Computed values

Formula, Symmetry, Theory, Result
rhombohedral PdZnF6, "R-3, #148", r2SCAN meta-GGA, conventional cell volume (hexagonal axes) 290.0 Å³; number of formula units Z 3
trigonal SrGaGeH, "P3m1, #156", PET-OMAD-S (machine-learned potential), conventional cell volume 74.19 Å³; number of formula units Z 1